Crystal  Space group  Theory  Result
TlLa3O  Pm-3m, no. 221  r2SCAN+rVV10  conventional cell volume 129.2 Å³; number of formula units Z 1; volume per atom 25.85 Å³
perovskite KNiF3  Pm-3m  BLYP  cell volume (Z = 1) 68.85 Å³
NiPt2Pd3Si2Ge  Pm, no. 6  DFT-r2SCAN  conventional cell volume (9 atoms) 126.7 Å³; volume per atom 14.08 Å³
Nb2TiSr3O10  Cmcm, no. 63  DFT-r2SCAN  cell volume (64 atoms) 842.9 Å³
WScO4  Pmc21, no. 26  r2SCAN+U  unit cell volume 155.5 Å³; number of atoms in the cell 12
CaPb2AsBi  P3m1, no. 156  PET-OMAD-S (machine-learned potential)  cell volume (5 atoms) 157.1 Å³
InGe2  R-3m, no. 166  DFT-r2SCAN  volume of the unit cell (hexagonal axes) 2899 Å³; number of formula units Z 39
CuPd3  I4/mmm, no. 139  DFT-r2SCAN  cell volume V 113.3 Å³; number of atoms in the cell 8
Ag2LiPCl6  R3, no. 146  HSE06+D3  conventional cell volume (hexagonal axes, Z = 3) 993.4 Å³; volume per atom 33.11 Å³
ZrSc3N4  Pm-3m  DFT-r2SCAN  volume of the conventional unit cell 92.11 Å³; number of atoms in the cell 8
LaPt2Zn2  P4/mmm  DFT-PBEsol  cell volume 95.64 Å³; number of atoms in the cell 5
CsSnF3  R3m  r2SCAN+rVV10  unit cell volume (hexagonal axes, 15 atoms) 327.6 Å³; volume per atom 21.84 Å³